Simulation summary

Task: estimate the r2SCAN+D3(BJ) result for AlB$_{3}$N$_{3}$P in Pmm2.
Answer: unit-cell volume (8 atoms) 90.91 Å³ and volume per atom 11.36 Å³

Q: What does PET-OMat-S (machine-learned potential) give for Mg2Sn3S4Se in Imm2?
A: The cell volume V is 461.7 Å³, the number of formula units Z is 2 and the volume per atom is 23.09 Å³.